We ran r2SCAN meta-GGA on Hf5CN4 (No. 87) and found that its modulus of rigidity is 179 GPa, its Young's modulus is 441 GPa, its Poisson's ratio is 0.23, its volumetric mass density is 13.5 g/cc, its B is 274 GPa and its universal anisotropy index A^U is 0.20. When Ag2Hg2Te3O12 (No. 14) is calculated with r2SCAN meta-GGA, the modulus of rigidity is 29.2 GPa, the Young's modulus is 77.3 GPa, the Poisson's ratio is 0.33, the volumetric mass density is 7.48 g/cc, the B is 65.3 GPa and the universal anisotropy index A^U is 2.5. We ran r2SCAN meta-GGA on Ba2La2ZnW2O12 (No. 148) and found that its modulus of rigidity is 53.1 GPa, its Young's modulus is 138 GPa, its Poisson's ratio is 0.30, its volumetric mass density is 7.60 g/cc, its B is 112 GPa and its universal anisotropy index A^U is 0.43. When AgGaGeSe4 (No. 82) is calculated with r²SCAN+rVV10, the modulus of rigidity is 16 GPa and the Young's modulus is 42 GPa. When Ag2ZnSiS4 (No. 7) is calculated with r²SCAN+rVV10, the modulus of rigidity is 19 GPa and the Young's modulus is 53 GPa. We ran r²SCAN+U on CuCdO2 (No. 14) and found that its modulus of rigidity is 50 GPa and its Young's modulus is 136 GPa. We ran r2SCAN meta-GGA on Ho2Au2In (No. 127) and found that its modulus of rigidity is 36.7 GPa, its Young's modulus is 97.4 GPa, its Poisson's ratio is 0.33, its volumetric mass density is 12.2 g/cc, its B is 93.2 GPa and its universal anisotropy index A^U is 0.46. We ran r2SCAN meta-GGA on YAl (No. 63) and found that its modulus of rigidity is 36 GPa and its Young's modulus is 90 GPa.